Calculations on barium strontium manganese telluride (BaSrMnTe3) (Pnma) with r2SCAN+rVV10 yield an electrons per atom (filled shells, Ba 5p) of 6.0, a band centre from the valence band top (filled shells, Ba 5p) of -12.92 eV, an electrons per atom (filled shells, Mn 3d) of 5.4, a band centre from the valence band top (filled shells, Mn 3d) of -2.93 eV, an electrons per atom (filled shells, Te 5s) of 1.8 and a band centre from the valence band top (filled shells, Te 5s) of -10.18 eV.